{"formula": "Fe12Gd2P7", "sg": "#6", "xc": "r²SCAN", "energy above hull (E_hull) [meV/atom]": 40, "E_coh [eV atom⁻¹]": 4.72, "electronic density of states at the Fermi level N(E_F) [per eV per atom]": 0.47, "band-structure Sommerfeld coefficient γ_band [mJ/(mol K²)]": 23.3, "density ρ [g/cm³]": 7.32}
{"formula": "Ga4InMg2", "sg": "#1", "xc": "r²SCAN", "energy above hull (E_hull) [meV/atom]": 94, "E_coh [eV atom⁻¹]": 2.49, "electronic density of states at the Fermi level N(E_F) [per eV per atom]": 0.29, "band-structure Sommerfeld coefficient γ_band [mJ/(mol K²)]": 4.76, "density ρ [g/cm³]": 5.20}